Computed values

Compound & Space group & Theory & Remark & Direction-averaged hole mass m$_{h}$ (harmonic mean) [m_0] \\
\hline
SnGe$_{2}$Si$_{6}$C & Cm & DFT-PBEsol & doubtful: the gap is so narrow that the bands may be inverted & 0.190 \\
InGaBi$_{2}$S$_{2}$ & Cm & DFT (LDA) & doubtful: the gap is so narrow that the bands may be inverted & 0.177 \\
Na2LaTlI6 & R3 & DFT-r2SCAN & - & 1.817 \\
Ga$_{2}$AlIn$_{2}$As$_{5}$ & R3m & DFT-r2SCAN & - & 0.121 \\
Hf$_{2}$ZrSnS$_{8}$ & P2/m & r²SCAN+rVV10 & - & 0.837 \\
HfTi$_{2}$C$_{3}$ & P3m1 & GLLB-SC & doubtful & 1.037 \\
BeCd$_{2}$SeTe$_{2}$ & Imm2 & DFT-HSE06 & doubtful & 0.293 \\
LiH$_{4}$WNS$_{4}$ & I$\bar{4}$ & SCAN+rVV10 & - & 1.493 \\